DFT results

r2SCAN run on Pb3InZr5 (P63/mcm) finished: Zr RMS displacement per axis at 0 K = 0.038 angstrom, In RMS displacement per axis at 0 K = 0.035 angstrom, Pb RMS displacement per axis at 0 K = 0.032 angstrom